Simulation summary

We ran r2SCAN+rVV10 on K2HgO2(001) [I4/mmm]/Ga2O3(100) [C2/m] and found that its work of separation is 0.499 J/m², its shortest distance across is 1.89 Å and its interface dipole is -2.35 eV. We ran r2SCAN+rVV10 on NbPd3(001) [I4/mmm]/AlGaAs2(001) [P-4m2] [zincblende (100)] (remark: this method failed a lab check: work of separation) and found that its work of separation is 2.67 J/m².